RbCuThTe3 (space group Cmcm)
functional: hybrid DFT (HSE06)
calculated band gap: 1.69 eV

SrMg2Pt (space group Cmcm)
functional: DFT (LDA)
remark: doubtful: it includes the strain energy of another functional's geometry
formation energy: -0.59 eV/atom